* Nb2N (Pnnm): PBEsol+DMFT electronic heat capacity coefficient γ 3.762 mJ/(mol K²)
* Mg₄CuSe₅ (Immm): PBEsol+DMFT electronic heat capacity coefficient γ 5.89 mJ/(mol K²)
* La₄Pd₃PtGe₄N₄ (I4̄2m): PBEsol+DMFT electronic heat capacity coefficient γ 13.22 mJ/(mol K²)
* Ti2SiN (R-3m): PBEsol+DMFT electronic heat capacity coefficient γ 6.732 mJ/(mol K²)
* NiPt₅Al₂ (I4/mmm): PBEsol+DMFT electronic heat capacity coefficient γ 24.064 mJ/(mol K²)
* TiNiSi₄ (R3̄m): PBEsol+DMFT electronic heat capacity coefficient γ 5.616 mJ/(mol K²)
* Hf₅MoCo₄ (P4/mmm): PBEsol+DMFT electronic heat capacity coefficient γ 43.46 mJ/(mol K²)
* Ta₂VFe (Fm3̄m): PBEsol+DMFT electronic heat capacity coefficient γ 10.108 mJ/(mol K²)
* Ni₂AuIn (Fm3̄m): PBEsol+DMFT electronic heat capacity coefficient γ 7.740 mJ/(mol K²)
* Ti2VC3 (I4/mmm): PBEsol+DMFT electronic heat capacity coefficient γ 5.652 mJ/(mol K²)
* NbW2S3Se3 (P3m1): PBEsol+DMFT electronic heat capacity coefficient γ 7.758 mJ/(mol K²)
* CrAl₁₂ (Im3̄), on the lattice of CrPd12: PBEsol+DMFT electronic heat capacity coefficient γ 9.22 mJ/(mol K²)